formula; symmetry; case; method; remark; result
GaInO4Zn; P2/m, No. 10; vacancy–nitrogen complex (VGa–NO), ordered mixed crystal; HSE06; "the host may rearrange around N_O–v_Ga(+4); N_O–v_Ga(+4) may not be converged"; "metastable (+4/+3) transition level above the valence band 1.88 eV; metastable (+4/+3) transition level below the conduction band 1.10 eV"
ordered PbZr0.5Ti0.5O3; Pmm2, No. 25; +1.5% (001) biaxial strain; PBEsol; -; volume per atom 13.7 Å³/atom
ordered Mg0.5Cd0.5Te; Pm, No. 6; -; r²SCAN; -; "NLO coefficient d_powder 19.1 pm/V; largest second-harmonic generation d coefficient for all-parallel polarisations 29.4 pm/V; Miller δ 0.160 pm/V"
AgAuGeSe3; Cc, No. 9; -; r²SCAN; -; bulk modulus 20 GPa
Gd15O24Pb; P1, No. 1; -; r²SCAN; -; ΔE_f -3.55 eV atom⁻¹
Cs2IPrTe2(01-12); P-3m1, No. 164; against: GaAs; band alignment (HSE06, as a correction to r²SCAN); 4f levels left out; "E_CBM − E_CBM(GaAs) at the HSE06 level 1.49 eV; valence-band discontinuity ΔE_v seen by holes from GaAs (HSE06 hybrid functional) -0.56 eV; minimum band offset relative to GaAs (HSE06) -0.56 eV"
Ga6InMg5; Immm, No. 71; -; r²SCAN; -; "N_5s(E_F) of In in states/(eV·In atom) 0.15; N_5p(E_F) of In in states/(eV·In atom) 0.25; N_4s(E_F) of Ga in states/(eV·Ga atom) 0.099; N_4p(E_F) of Ga in states/(eV·Ga atom) 0.39"
C12H6O4·2H2O; P-1, No. 2; -; r²SCAN+rVV10; -; "electron DOS effective mass 3.9 mₑ; CB effective density of states at 300 K 2e+20 cm⁻³; energy offset of the second conduction band from the first 1.29 eV; m_h* 18 mₑ; density of states effective mass of holes 16 mₑ; N_v at 300 K 1.6e+21 cm⁻³"
As3Ga6P2Sb; P-4m2, No. 115; -; HSE06; -; "lattice constant a 4.020 Å; c lattice constant 17.06 Å; mass density 4.979 g/cc; average nearest-neighbor distance 2.443 Å; shortest Sb–neighbor distance in the first coordination shell 2.588 Å; largest Sb–ligand distance in the first coordination shell 2.588 Å"
Ga2InP3; C2/m, No. 12; -; r²SCAN; without LO-TO splitting; highest Γ-point phonon frequency 463 1/cm
AgPrSn; P6_3mc, No. 186; mobile holes (h⁺); r²SCAN with spin–orbit coupling; The undoped crystal's own electrons and holes change the coefficient by 10 μV/K or more up to 10²⁰ per cm³ at 300 K, up to 10²⁰ at 600 K and up to 10²⁰ at 900 K, and the second set's often at heavier doping and lower temperature too. Those values, of which some even have their sign reversed, hang on the overlap, and on giving electrons and holes the same relaxation time. r2SCAN can close a real gap. In the DFT code and without spin-orbit coupling, HSE06 gives these bands no gap; "maximum PF/τ at 300 K 1.8 ×10¹⁰ W/(m K² s); maximum PF/τ at 600 K 6.5 ×10¹⁰ W/(m K² s); maximum PF/τ at 900 K 11 ×10¹⁰ W/(m K² s)"
IrLaY; C2/m, No. 12; 193Ir nuclear gamma resonance (NGR) spectrum; r²SCAN; -; δ_IS (Ir, rel. to Ir metal) 2.46 mm/s
AlF5Sr; P2_1/c, No. 14; -; r²SCAN with spin–orbit coupling; -; "valence-band spin splitting 0.00 meV; valence-band spin-splitting coefficient α 0.00 eV Å; spin-orbit-induced spin splitting in the conduction band 0.00 meV; conduction-band spin-splitting coefficient α 0.00 eV Å"
Br18CCs2Y7; R-3, No. 148; -; r²SCAN+rVV10; -; "Y–C nearest-neighbor distance 2.59 Å; Y–Br nearest-neighbor distance 2.78 Å; Cs–Br nearest-neighbor distance 3.83 Å"
Nb2NiO6; P-1, No. 2; -; r²SCAN+U; -; "stiffness matrix element C24 -3.7 GPa; stiffness matrix element C25 -2.5 GPa; stiffness matrix element C26 -11.2 GPa; stiffness matrix element C34 5.8 GPa; stiffness matrix element C35 -3.5 GPa; stiffness matrix element C36 -9.0 GPa"
δ′-O3SiSr; P2_1/c, No. 14; lithium replacing strontium (LiSr), crystallographic site 4e, x/a = 0.22, y/b = 0.1, z/c = 0.13; DD-RSH-CAM; further charges may be stable; "(0/-1) acceptor level above the valence band 2.35 eV; (0/-1) acceptor level below the conduction band 6.41 eV"
CO2; P4_2/mnm, No. 136; -; DSH; -; calculated bandgap 12.11 eV
BrTe2TlU; P2_1/m, No. 11; -; r²SCAN+rVV10; -; total magnetic moment per atom 0.40 μB/atom
beta-LaS2; -; at 300 kelvin; r²SCAN; -; "phonon thermal conductivity 2.8 W/m·K; monoisotopic lattice thermal conductivity 2.9 W/m·K; lattice thermal conductivity at a grain size of 100 nm 2.1 W/m·K; phonon thermal diffusivity 1.7 mm²/s; volumetric heat capacity at constant volume 1.64 MJ/(m³ K); heat-capacity-weighted anharmonic linewidth (% of frequency) 1.7"
Nb2RhS6; C2/m; -; r²SCAN+rVV10; -; "modulus of rigidity (G) 30.2 GPa; elastic modulus 75.3 GPa; transverse contraction ratio 0.24; mass density 4.63 g/cc; hydrostatic bulk modulus 35.6 GPa; universal elastic anisotropy index 4.4"
O4PdTi; Cmmm, No. 65; -; r²SCAN; -; volume per atom 10.5 Å³/atom
Pnma PdGe(101) on Fm-3m Cu(111), fit 4; -; -; r²SCAN+rVV10; -; "work of separation per unit area 2.83 J m-2; shortest film–substrate distance 2.28 Å; CPD -0.0691 eV"
CrNiP2Sr; I-4m2, No. 119; -; r²SCAN; metallic, and in good metals electrons carry most of the heat; "Pugh ratio (K/G) 1.70; speed of longitudinal sound waves 5.38 km s⁻¹; transverse speed of sound 3.09 km s⁻¹; average speed of sound 3.43 km s⁻¹; θ_Debye 392 K; theoretical minimum κ_L 0.95 W/m·K"
Br6Cs4Sn; R-3c, No. 167; -; r²SCAN+rVV10 shifted to the HSE06 gap; -; "real part of the refractive index at 589 nm with the electric field perpendicular to c 1.88; refractive index along the c axis at 589 nm 1.89"
Pd8Si; C2/m, No. 12; -; r²SCAN; -; "signed distance to the hull of all other phases (positive above) -2 meV atom⁻¹; Fermi-level density of states 0.72 per eV per atom"
CuIrMnS4; Imma, No. 74; -; r²SCAN; -; "m(Cu) -0.10 μ_B; m(Mn) 3.26 μ_B; m(Ir) -0.06 μ_B"
Na2SbTe4Y; P2/m, No. 10; -; evGW0@r²SCAN; -; calculated lowest direct bandgap 1.927 eV
Al2SiO5; Pnnm; Si vacancy; HSE06; further charges may be stable; "(+2/+1) double donor level above the valence band 1.37 eV; (+2/+1) double donor level below the conduction band 5.46 eV; (+1/0) donor level below the conduction band 4.50 eV"
InO4V-III; -; fluorine replacing oxygen (F_O), at (0, 0.25, 0.05), Wyckoff 8f; HSE06; -; "(+1/0) donor level above the valence band 2.80 eV; (+1/0) donor level below the conduction band 1.91 eV; (0/-1) acceptor level above the valence band 4.61 eV; (0/-1) acceptor level below the conduction band 0.11 eV"
AlLaO6W; P312, No. 149; -; r²SCAN; -; "stiffness matrix element C11 286 GPa; stiffness matrix element C12 131 GPa; stiffness matrix element C13 97.5 GPa; stiffness matrix element C33 192 GPa; stiffness matrix element C44 53.5 GPa; stiffness matrix element C15 -29.9 GPa"
φ-AgIn2; I4/mcm, No. 140; ruthenium replacing indium (RuIn), 6.25% Ru doping; HSE06; -; density of states N(E) averaged over approximately E_F ± 0.4 eV 0.363 states/eV per atom
C7H9N2NaO6; P-1, No. 2; electron transport; r²SCAN with spin–orbit coupling; "The undoped crystal's own electrons and holes change the coefficient by 10 μV/K or more up to 10¹⁹ per cm³ at 900 K, and the second set's often at heavier doping and lower temperature too. Those values hang on the gap, and on giving electrons and holes the same relaxation time. r2SCAN usually makes a gap too narrow. HSE06 gives these bands a gap of 2.17 eV; The electrons are so heavy that they may hop rather than move in bands, which the calculation assumes"; "maximum PF/τ at 300 K 1.3 ×10¹⁰ W/(m K² s); maximum PF/τ at 600 K 1.7 ×10¹⁰ W/(m K² s); maximum PF/τ at 900 K 2.2 ×10¹⁰ W/(m K² s)"